Computed values

According to r2SCAN meta-GGA, Sr$_2$Nb$_3$O$_9$ (#123) has a magnetic moment of 0.00 μB per formula unit.
According to HSE06+D3, Ag2CdSiTe4 (I-4) has a magnetic moment of 0.00 μB per formula unit.
According to r2SCAN+rVV10, MnSnO$_2$(OH)$_2$ (#7) has a magnetic moment of 0.00 μB per formula unit.
At the r2SCAN meta-GGA level, Nb$_3$GaSi (#65) shows a magnetic moment of 0.00 μB per formula unit.
At the r2SCAN meta-GGA level, Cs$_3$NiO$_4$ (#121) shows a magnetic moment of 0.00 μB per formula unit.
At the r2SCAN meta-GGA level, Rb2LaF6 (P-62m) shows a magnetic moment of 1.00 μB per formula unit.
At the DFT-LDA level, VPtAl (P63/mmc) shows a magnetic moment of 0.00 μB per formula unit.
According to r2SCAN meta-GGA, BaIr (#123) (remark: the magnetic order is undecided) has a magnetic moment of 0.5 μB per formula unit.
At the r2SCAN+U level, Sc2GaTiO6 (P63/mmc) shows a magnetic moment of 0.00 μB per formula unit.
At the RPBE level, L10 NiFe shows a magnetic moment of 3.40 μB per formula unit.
According to OFR2, MnFeCoSn (#47) (remark: another spin order may be lower) has a magnetic moment of 6.40 μB per formula unit.
According to r2SCAN+U+rVV10, NiRuCl6 (P-31c) has a magnetic moment of 0.00 μB per formula unit.
According to r2SCAN meta-GGA, olivine-type lithium magnesium phosphate has a magnetic moment of 0.00 μB per formula unit.
At the PBE0 level, KNbF$_6$ (potassium hexafluoroniobate) (#216) shows a magnetic moment of 0.00 μB per formula unit.
At the DFT (PBE) level, TiTa$_2$NbCo$_8$ (#156) (remark: another spin order may be lower) shows a magnetic moment of 3.05 μB per formula unit.
According to r2SCAN meta-GGA, Zn$_6$Ge$_5$SiAs$_{12}$ (#82) has a magnetic moment of 0.00 μB per formula unit.